Computed values

At the rVV10 level, SnIn2F4 in #139 shows a unit-cell volume of 270.6 Å³ and a number of formula units Z of 2.
According to rev-vdW-DF2, MoWSe3Te in #156 has a unit-cell volume of 130.1 Å³ and a number of formula units Z of 1.
According to r2SCAN+D3(BJ), trigonal Te in P3121 has a unit-cell volume (3 atoms) of 103.5 Å³ and a volume per atom of 34.50 Å³.
According to rigid-ion Morse (force field), delafossite AlCuO2 in #166 has a unit-cell volume (hexagonal axes, Z = 3) of 118.1 Å³.